Calculated properties

crystal; space group; theory; result
MoFeNiRh; I-4m2; DFT-r2SCAN; "elastic shear modulus 106 GPa; E 276 GPa; negative ratio of transverse to axial strain 0.31; density 10.1 g/cm^3; bulk modulus under hydrostatic loading 236 GPa; universal anisotropy factor A_U 1.3"
tetragonal yttrium cobalt platinum germanide (Y2CoPt3Ge4); P-4m2, No. 115; DFT-r2SCAN; "volume scaling exponent of the magnetic moment 1.43; bulk modulus under hydrostatic loading 138 GPa"
PdCu5Au6; Cmmm; DFT-r2SCAN; "orbital-resolved DOS at E_F for Pd 4d (eV⁻¹ per Pd atom) 0.28; orbital-resolved DOS at E_F for Cu 3d (eV⁻¹ per Cu atom) 0.10; orbital-resolved DOS at E_F for Au 5d (eV⁻¹ per Au atom) 0.095"
monoclinic tantalum vanadium carbide (TaV2C2); C2/m, No. 12; DFT-r2SCAN; E_f -0.63 eV per atom